- zinc cyanamide (I-4m2, #119): HSE06 net magnetic moment 0.00 μB/formula unit